Calculations on InB2N2P (P3m1, trigonal) with rVV10 yield a conventional cell volume of 153.5 Å³, a number of formula units Z of 2 and a volume per atom of 12.79 Å³.

With r2SCAN+rVV10, we obtain for NaSn2As2 (R-3m, rhombohedral) a conventional cell volume (hexagonal axes, Z = 3) of 381.8 Å³.

Calculations on SmPd6Ge4 (P-6m2) with r2SCAN meta-GGA yield a conventional cell volume (Z = 1) of 181.2 Å³ and a volume per atom of 16.47 Å³.

With PBEsol+D3(BJ), we obtain for InGaAl2O6 (R3, rhombohedral) a conventional cell volume (hexagonal axes) of 289.6 Å³ and a number of formula units Z of 3.

With DFT (PBEsol), we obtain for HfW2NbC4 (Pmm2, orthorhombic) a conventional cell volume (Z = 1) of 88.93 Å³.

With DFT (PBEsol), we obtain for Nb2MoCu (P4/mmm, tetragonal) a conventional cell volume (Z = 1) of 62.05 Å³.

Calculations on Y2ZnGa2O7 (P63mc, hexagonal) with r2SCAN meta-GGA yield a conventional cell volume of 295.9 Å³ and a number of formula units Z of 2.

Calculations on PbCu2O3 (Cmmm, orthorhombic) with MACE-MPA-0 (machine-learned potential) yield a conventional cell volume of 171.2 Å³ and a number of atoms in the cell of 12.